{"compound": "orthorhombic ZrRh intermetallic", "space_group": "#63", "method": "DFT (r2SCAN)", "shear modulus [GPa]": 33, "Young's modulus [GPa]": 92}
{"compound": "tetragonal lanthanum platinum oxide (La₂Pt₂O₅)", "space_group": "#84", "method": "DFT (r2SCAN)", "shear modulus [GPa]": 58, "Young's modulus [GPa]": 155}
{"compound": "orthorhombic strontium copper nitride (SrCuN)", "space_group": "#63", "method": "DFT (r2SCAN)", "shear modulus [GPa]": 27, "Young's modulus [GPa]": 70}
{"compound": "orthorhombic BaNiTiSeS₂", "space_group": "#63", "method": "DFT (r2SCAN)", "shear modulus [GPa]": 28, "Young's modulus [GPa]": 73}
{"compound": "trigonal titanium vanadium gallium nitride (TiVGaN)", "space_group": "#164", "method": "DFT (r2SCAN)", "shear modulus [GPa]": 121, "Young's modulus [GPa]": 298}
{"compound": "CrSi", "space_group": "P213", "method": "DFT (r2SCAN)", "shear modulus [GPa]": 106, "Young's modulus [GPa]": 259, "lab value": "Young's modulus 269.78 GPa"}
{"compound": "rhombohedral lithium aluminum boride (LiAlB₂)", "space_group": "#160", "method": "DFT (r2SCAN)", "shear modulus [GPa]": 64, "Young's modulus [GPa]": 154}
{"compound": "pyrite-type silicon diphosphide", "space_group": "#205", "method": "DFT (PBE)", "shear modulus [GPa]": 78, "Young's modulus [GPa]": 188}